Computed values

formula, space group, theory, result
Cu2Au4Al, I4/mmm, r2SCAN meta-GGA, imaginary part of the interband dielectric function at 3 eV 8.1; imaginary part of the interband dielectric function at 5 eV 5.1
Hf3Pd2Al7, "R-3m, no. 166", r2SCAN meta-GGA, imaginary part of the interband dielectric function at 0.5 eV 46; imaginary part of the interband dielectric function at 0.75 eV 34; imaginary part of the interband dielectric function at 1 eV 24; imaginary part of the interband dielectric function at 1.25 eV 25; imaginary part of the interband dielectric function at 1.5 eV 28; imaginary part of the interband dielectric function at 2 eV 26
Ba2Ag3GaGe4, "P-4m2, no. 115", r2SCAN meta-GGA, imaginary part of the interband dielectric function at 3 eV 12; imaginary part of the interband dielectric function at 5 eV 6.2
VAl12, "Im-3, no. 204", r2SCAN meta-GGA, imaginary part of the interband dielectric function at 3 eV 22; imaginary part of the interband dielectric function at 5 eV 4.7
TaMoRhPt, Pmmm, r2SCAN meta-GGA, imaginary part of the interband dielectric function at 0.5 eV 33; imaginary part of the interband dielectric function at 0.75 eV 28; imaginary part of the interband dielectric function at 1 eV 33; imaginary part of the interband dielectric function at 1.25 eV 35; imaginary part of the interband dielectric function at 1.5 eV 34; imaginary part of the interband dielectric function at 2 eV 36
BaAu6Sb4, "P-6, no. 174", r2SCAN meta-GGA, imaginary part of the interband dielectric function at 3 eV 14; imaginary part of the interband dielectric function at 5 eV 5.4
NiZn2Al, "P63/mmc, no. 194", r2SCAN meta-GGA, imaginary part of the interband dielectric function at 3 eV 21; imaginary part of the interband dielectric function at 5 eV 9.1
Ni2GeSi, P21/m, r2SCAN meta-GGA, imaginary part of the interband dielectric function at 3 eV 13; imaginary part of the interband dielectric function at 5 eV 14